According to r²SCAN, AgPt3Ti2 (Pma2) has a magnetic moment of 0.00 μB per formula unit.